DFT results

ZrS2 in P63mc, sulfur-site oxygen, Wyckoff site 2a, (x, y, z) = (0, 0, 0.12), atomic chemical potentials minimizing the defect formation energy by r²SCAN+rVV10 with HSE06 band edges -> formation energy with Fermi level in mid gap 0.70 eV
BaInGaF6 in P3m1, hydrogen interstitial defect, in the growth limit that most favours this defect by r²SCAN with HSE06 band edges -> formation energy with Fermi level in mid gap 2.08 eV
Cu2InAlSe4 in I-42m, selenium-site nitrogen, in the growth limit that most favours this defect by r²SCAN with HSE06 band edges -> formation energy with Fermi level in mid gap 2.61 eV
MgMoTeO6 in P21212, N on O's site, site 4c at 0.23 0.17 0.21, in the growth that favours it most by r²SCAN+rVV10 with HSE06 band edges (remark: further charges may be stable) -> formation energy with Fermi level in mid gap 3.32 eV
Ag2CdO4 in I41/a, vacancy on the oxygen sublattice, reservoirs: phases into which the host would decompose by r²SCAN with HSE06 band edges -> formation energy with Fermi level in mid gap 1.23 eV
BaTeS3 in Pnma, barium-site potassium, in the growth limit that most favours this defect by r²SCAN+rVV10 with HSE06 band edges -> formation energy with Fermi level in mid gap -0.18 eV
Ruddlesden-Popper SrLa2Al2O7 in I4/mmm, Si on Al's site, in the growth that favours it most by r²SCAN with HSE06 band edges (remark: further charges may be stable) -> formation energy with Fermi level in mid gap 0.13 eV
ZnGaAsS in R3m, antisite sulfur on the arsenic sublattice, in the growth limit that most favours this defect by r²SCAN with HSE06 band edges -> formation energy with Fermi level in mid gap 0.48 eV
Te2Se in P63mc, hydrogen interstitial defect, in the growth limit that most favours this defect by r²SCAN+rVV10 with HSE06 band edges (remark: further charges may be stable) -> formation energy with Fermi level in mid gap 1.05 eV
In3AsP2 in Cc, N on P's site, site 4a at 0.38 0.42 0.13, in the growth that favours it most by r²SCAN+rVV10 with HSE06 band edges -> formation energy with Fermi level in mid gap 1.47 eV
Cu2ZnSnSe4 in I-42m, zinc-site aluminum, in the growth limit that most favours this defect by r²SCAN with HSE06 band edges -> formation energy with Fermi level in mid gap 0.25 eV
Li3DySb2 in P-3m1, lithium-site magnesium, 2d site at (1/3, 2/3, 0.15), at the chemical potential limit minimizing the defect formation energy by r²SCAN with HSE06 band edges -> formation energy with Fermi level in mid gap 0.37 eV
orthorhombic ZnSiN2 in Pna21, Al on Zn's site, in the growth that favours it most by r²SCAN with HSE06 band edges -> formation energy with Fermi level in mid gap -0.06 eV
Mg3WN4 in Pmn21, antisite tungsten on the magnesium sublattice, Wyckoff site 4b, x = 0.25, y = 0.33, z = 0.5, growth conditions minimizing the defect formation energy by r²SCAN with HSE06 band edges -> formation energy with Fermi level in mid gap 4.08 eV
W7MoSe16 in P-6m2, molybdenum-site rhenium, in the growth limit that most favours this defect by r²SCAN+rVV10 with HSE06 band edges -> formation energy with Fermi level in mid gap 0.77 eV
DyPSe3S in P-1, vacancy on the sulfur sublattice, in the growth limit that most favours this defect by r²SCAN+rVV10 with HSE06 band edges (remark: further charges may be stable) -> formation energy with Fermi level in mid gap 1.25 eV